compound & space group & theory & calculated band-gap energy [eV] \\
\hline
LaZrP2 & R-3m & DFT-LDA & 0.00 \\